Experiments find that O (γ) has a heat of fusion of 0.00231 eV/atom.
Experiment gives Cl (solid) a heat of fusion of 0.033 eV/atom.
Experiments find that F (solid) has a heat of fusion of 0.0026 eV/atom.
Experiments find that Br (solid) has a heat of fusion of 0.05476 eV/atom.
Experiments find that Br (solid) has a heat of fusion of 0.054 eV/atom.
Experiment gives Cl (solid) a heat of fusion of 0.033 eV/atom.